DFT results

According to DFT (r2SCAN), the (100) facet of SrNaI<sub>2</sub>Br [Pnma, #62] has a surface energy per unit area of 0.22 J/m^2.